r2SCAN+rVV10 predicts that TiCrTe₄ (space group C2/m) has a magnetic moment of 2.65 μB/formula unit.
HSE06 gives MoRb₃N₃ (space group C2/m) a magnetic moment of 0.00 μB/formula unit.
r2SCAN+rVV10 predicts that Ni₅MgAs₄ (space group C2) has a magnetic moment of 0.00 μB/formula unit.
r²SCAN gives Bi₅Ti₃Ba (space group P6/mmm) a magnetic moment of 0.00 μB/formula unit.
OFR2 gives Ti5Si3 (space group P63/mcm) a magnetic moment of 0.00 μB/formula unit.
AM05 predicts that FeLiC₂O₆ (space group R3̄) (remark: not the ground state) has a magnetic moment of 5.0 μB/formula unit.
rev-vdW-DF2 predicts that POIBr₂ (space group P1̄) has a magnetic moment of 0.00 μB/formula unit.
r2SCAN+rVV10 predicts that MoRb₂F₄Br₂ (space group I4/mmm) has a magnetic moment of 2.00 μB/formula unit.